First-principles data

[r²SCAN] PON (phosphorus oxynitride) in Cc: P–N nearest-neighbor distance = 1.55 Å, P–O nearest-neighbor distance = 1.59 Å
[r²SCAN] MoW3 in Fm-3m: W–Mo nearest-neighbor distance = 2.74 Å, smallest tungsten–tungsten separation d_min = 2.74 Å
[r²SCAN] V6Mo5Mn in Immm: V–Mo nearest-neighbor distance = 2.62 Å, V–Mn nearest-neighbor distance = 2.63 Å
[r²SCAN] double hexagonal close-packed cerium: smallest cerium–cerium separation d_min = 3.31 Å
[r²SCAN] Al12PdZn3 in P4/mmm: smallest aluminum–aluminum separation d_min = 2.76 Å, Pd–Al nearest-neighbor distance = 2.76 Å, Zn–Al nearest-neighbor distance = 2.79 Å
[r²SCAN] AsCsF4O in P2_1/c: As–F nearest-neighbor distance = 1.76 Å, As–O nearest-neighbor distance = 1.80 Å, Cs–F nearest-neighbor distance = 3.04 Å
[r²SCAN] Ba4InTaO8 in Cmmm: Ta–O nearest-neighbor distance = 1.98 Å, In–O nearest-neighbor distance = 2.15 Å, Ba–O nearest-neighbor distance = 2.57 Å
[r²SCAN] CuP4Si3 in Fmm2: Cu–P nearest-neighbor distance = 2.25 Å, Si–P nearest-neighbor distance = 2.25 Å
[r2SCAN+rVV10] Bi4InTe7 in P-3m1: Bi–Te nearest-neighbor distance = 3.06 Å, In–Te nearest-neighbor distance = 3.09 Å
[r2SCAN+rVV10] F8InPd2 in C2/m: Pd–F nearest-neighbor distance = 1.95 Å, In–F nearest-neighbor distance = 2.06 Å
[r²SCAN] Cu6La2Y in P6/mmm: smallest copper–copper separation d_min = 2.44 Å, Y–Cu nearest-neighbor distance = 3.08 Å, La–Cu nearest-neighbor distance = 3.11 Å
[r²SCAN] MnFe4 in I4/m: smallest iron–iron separation d_min = 2.46 Å, Mn–Fe nearest-neighbor distance = 2.60 Å
[r²SCAN] AgB2CuF8 in P-3m1: B–F nearest-neighbor distance = 1.39 Å, Cu–F nearest-neighbor distance = 2.23 Å, Ag–F nearest-neighbor distance = 2.55 Å
[r²SCAN] TiNF in P4/nmm: Ti–F nearest-neighbor distance = 1.78 Å, Ti–N nearest-neighbor distance = 2.00 Å
[r²SCAN] CuP2Sr2 in C2/m: smallest phosphorus–phosphorus separation d_min = 2.29 Å, Cu–P nearest-neighbor distance = 2.32 Å, Sr–P nearest-neighbor distance = 3.06 Å
[r²SCAN] B6Ti2Zr in P6/mmm: smallest boron–boron separation d_min = 1.72 Å, Ti–B nearest-neighbor distance = 2.43 Å, Zr–B nearest-neighbor distance = 2.46 Å
[r²SCAN] ScPdAgAl in F-43m: Ag–Al nearest-neighbor distance = 2.79 Å, Pd–Al nearest-neighbor distance = 2.79 Å, Sc–Pd nearest-neighbor distance = 2.79 Å
[r²SCAN] YNbB4 in Immm: smallest boron–boron separation d_min = 1.81 Å, Nb–B nearest-neighbor distance = 2.55 Å, Y–B nearest-neighbor distance = 2.56 Å
[r2SCAN+rVV10] CsEuMgTe3 in Cmcm: Mg–Te nearest-neighbor distance = 2.77 Å, Eu–Te nearest-neighbor distance = 3.18 Å, Cs–Te nearest-neighbor distance = 3.80 Å
[r²SCAN] Nb10Si6C in P-31m: Nb–C nearest-neighbor distance = 2.23 Å, smallest niobium–niobium separation d_min = 2.62 Å, Nb–Si nearest-neighbor distance = 2.64 Å
[r²SCAN] LaMgY2 in P4mm: Y–Mg nearest-neighbor distance = 3.30 Å, La–Mg nearest-neighbor distance = 3.47 Å, smallest yttrium–yttrium separation d_min = 3.59 Å
[r²SCAN] Sc2AgZn3 in Pmm2: smallest zinc–zinc separation d_min = 2.49 Å, Ag–Zn nearest-neighbor distance = 2.57 Å, Sc–Zn nearest-neighbor distance = 2.95 Å
[r²SCAN] Hg2IrK2O6 in C2/m: Ir–O nearest-neighbor distance = 1.86 Å, Hg–O nearest-neighbor distance = 2.01 Å, K–O nearest-neighbor distance = 2.69 Å
[r²SCAN] L12 Pt3Sn in Pm-3m: smallest platinum–platinum separation d_min = 2.85 Å, Pt–Sn nearest-neighbor distance = 2.85 Å
[r²SCAN] F8Na2PtRb in P2/m: smallest fluorine–fluorine separation d_min = 1.95 Å, Pt–F nearest-neighbor distance = 1.95 Å, Na–F nearest-neighbor distance = 2.26 Å, Rb–F nearest-neighbor distance = 2.78 Å
[r²SCAN] Fe3Ge4Y2 in Cmce: Fe–Ge nearest-neighbor distance = 2.43 Å, Y–Ge nearest-neighbor distance = 2.97 Å
[r²SCAN] SrRh6SbAs3 in P-6m2: Rh–As nearest-neighbor distance = 2.47 Å, Rh–Sb nearest-neighbor distance = 2.61 Å, Sr–As nearest-neighbor distance = 3.11 Å
[r²SCAN] Ga3GeTi12 in Pmmm: smallest titanium–titanium separation d_min = 2.49 Å, Ti–Ge nearest-neighbor distance = 2.81 Å, Ti–Ga nearest-neighbor distance = 2.82 Å
[r2SCAN+rVV10] Ag6TiCl12 in R-3: Ti–Cl nearest-neighbor distance = 2.35 Å, Ag–Cl nearest-neighbor distance = 2.50 Å
[r²SCAN] Mg2PaS6Y in R3: Mg–S nearest-neighbor distance = 2.56 Å, Pa–S nearest-neighbor distance = 2.65 Å, Y–S nearest-neighbor distance = 2.70 Å
[r2SCAN+rVV10] CrNi2Te3 in P2_1/m: Ni–Te nearest-neighbor distance = 2.48 Å, Cr–Te nearest-neighbor distance = 2.65 Å
[r²SCAN] In5PtRh4 in P4/mmm: Rh–In nearest-neighbor distance = 2.77 Å, Pt–In nearest-neighbor distance = 2.85 Å